DFT results

Formula; Space group; System; Method; Remark; Result
ZnSr2S3; Pnma, orthorhombic; Fe_Zn; r²SCAN with HSE06 band edges; -; "unpaired electrons (charge +1) 5; unpaired electrons (charge 0) 4; unpaired electrons (charge -1) 3"
scandium vanadate; Cmcm, orthorhombic; Vac_O, site 8f at 0 0.24 0.04; r²SCAN with HSE06 band edges; further charges may be stable; "unpaired electrons (charge +2) 0.00; unpaired electrons (charge +1) 1"
Y3O4Br; Cmcm; C on O's site, site 8f at 0 0.27 0.09; r²SCAN with HSE06 band edges; further charges may be stable; unpaired electrons (charge -2) 0.00
monoclinic hafnium dioxide; P2_1/c, monoclinic; Zr_Hf; r²SCAN with HSE06 band edges; further charges may be stable; "unpaired electrons (charge 0) 0.00; unpaired electrons (charge -1) 1; unpaired electrons (charge -2) 0.00"
CdMgTe2; Pmc2_1, orthorhombic; Te_i; r²SCAN+rVV10 with HSE06 band edges; further charges may be stable; "unpaired electrons (charge +2) 0.00; unpaired electrons (charge +1) 1; unpaired electrons (charge 0) 0.00; unpaired electrons (charge -2) 0.00"
ringwoodite (magnesium orthosilicate); -; O_i; r²SCAN with HSE06 band edges; further charges may be stable; "unpaired electrons (charge +1) 1; unpaired electrons (charge 0) 0.00; unpaired electrons (charge -2) 0.00"
ZrGe2O6; C2/c, monoclinic; V_O, site 8f at 0.13 0.49 0.95; r²SCAN with HSE06 band edges; -; "unpaired electrons (charge +2) 0.00; unpaired electrons (charge 0) 0.00; unpaired electrons (charge -1) 1; unpaired electrons (charge -2) 0.00"
ZnMgTeSe; R3m, rhombohedral; V_Se; r²SCAN+rVV10 with HSE06 band edges; -; "unpaired electrons (charge +2) 0.00; unpaired electrons (charge 0) 0.00; unpaired electrons (charge -1) 1"
wurtzite aluminum antimonide; -; Si_Al; r²SCAN+rVV10 with HSE06 band edges; -; "unpaired electrons (charge +1) 0.00; unpaired electrons (charge 0) 1; unpaired electrons (charge -1) 0.00"
Zn3HgSe4; Pmn2_1, orthorhombic; Zn_i; r²SCAN+rVV10 with HSE06 band edges; -; "unpaired electrons (charge +2) 0.00; unpaired electrons (charge +1) 1; unpaired electrons (charge 0) 0.00"
VTa9O25; I-4, tetragonal; Fe_Ta, site 8g at 0.12 0.68 1.0; r²SCAN with HSE06 band edges; further charges may be stable; "unpaired electrons (charge +2) 1; unpaired electrons (charge 0) 3; unpaired electrons (charge -1) 4; unpaired electrons (charge -2) 5; unpaired electrons (charge -3) 4"
CuBiO2; P2_1/m, monoclinic; O_i; r²SCAN+rVV10 with HSE06 band edges; -; "unpaired electrons (charge 0) 2; unpaired electrons (charge -1) 1; unpaired electrons (charge -2) 0.00"
Pd2La2O5; P4_2/m, tetragonal; F_O, site 2e at 0 0 0.25; r²SCAN with HSE06 band edges; further charges may be stable; "unpaired electrons (charge +1) 0.00; unpaired electrons (charge 0) 1"
CaZnC2O6; R-3, rhombohedral; Al_Zn; r²SCAN with HSE06 band edges; further charges may be stable; "unpaired electrons (charge +1) 0.00; unpaired electrons (charge 0) 1"
C9H5N3; P2_1/c, monoclinic; S_N, site 4e at 0.38 0.67 0.72; r²SCAN+rVV10 with HSE06 band edges; -; "unpaired electrons (charge +1) 0.00; unpaired electrons (charge 0) 1; unpaired electrons (charge -1) 0.00"
Zn2SeS; R3m, rhombohedral; V_Zn, site 3a at 0 0 0.49; r²SCAN with HSE06 band edges; -; "unpaired electrons (charge -1) 1; unpaired electrons (charge -2) 0.00"
Ti2Tb2O5S2; I4/mmm, tetragonal; O_S; r²SCAN with HSE06 band edges; -; "unpaired electrons (charge +1) 1; unpaired electrons (charge 0) 0.00"
Sn2MgO5; Cmcm, orthorhombic; V_Sn; r²SCAN with HSE06 band edges; further charges may be stable; "unpaired electrons (charge +1) 1; unpaired electrons (charge 0) 0.00; unpaired electrons (charge -1) 1; unpaired electrons (charge -2) 0.00; unpaired electrons (charge -3) 1"
RbGe3As3; Pnma; Ge vacancy, site 4c at 0.41 0.25 0.74; r²SCAN+rVV10 with HSE06 band edges; further charges may be stable; "unpaired electrons (charge +1) 1; unpaired electrons (charge 0) 0.00; unpaired electrons (charge -1) 1; unpaired electrons (charge -2) 0.00"
yttrium indium oxide; P6_3cm, hexagonal; Mn_In; r²SCAN with HSE06 band edges; further charges may be stable; "unpaired electrons (charge +2) 2; unpaired electrons (charge +1) 3; unpaired electrons (charge 0) 4; unpaired electrons (charge -1) 5"
Cd2SeS; P3m1, trigonal; S_Cd, site 1b at 1/3 2/3 0.48; r²SCAN+rVV10 with HSE06 band edges; -; "unpaired electrons (charge +2) 0.00; unpaired electrons (charge +1) 1; unpaired electrons (charge 0) 0.00; unpaired electrons (charge -1) 1; unpaired electrons (charge -2) 0.00"
ScBa2SbO6; Fm-3m, cubic; V_Sb; r²SCAN with HSE06 band edges; further charges may be stable; "unpaired electrons (charge +3) 0.00; unpaired electrons (charge +2) 1; unpaired electrons (charge 0) 1; unpaired electrons (charge -1) 0.00; unpaired electrons (charge -5) 0.00"
SnBeAg2S4; I-4, tetragonal; V_Sn; r²SCAN with HSE06 band edges; further charges may be stable; "unpaired electrons (charge +2) 0.00; unpaired electrons (charge +1) 1; unpaired electrons (charge -1) 1; unpaired electrons (charge -2) 0.00"
AlInAs2; R3m, rhombohedral; As_i; r²SCAN+rVV10 with HSE06 band edges; -; "unpaired electrons (charge +1) 0.00; unpaired electrons (charge 0) 1; unpaired electrons (charge -1) 0.00"